DFT results

[r2SCAN+U] KLi2CeI6 (R3): DOS effective mass m_d* of the conduction band = 35 mₑ, N_c at room temperature = 5.2e+21 cm⁻³, separation between the lowest conduction band and the next one of the same spin = 0.00 eV, spin splitting between the conduction band edges = 0.88 eV, m*_DOS,h = 20 mₑ, effective density of states at the valence band edge at room temperature = 2.3e+21 cm⁻³
[SevenNet-l3i5 (machine-learned potential)] TiTaMoRu (P4mm): VRH shear modulus G = 55.61 GPa, modulus of elasticity (Hill average) = 154.5 GPa, stiffness matrix element C11 = 286.9 GPa, stiffness matrix element C12 = 196.9 GPa, stiffness matrix element C13 = 200.8 GPa, stiffness matrix element C33 = 313.0 GPa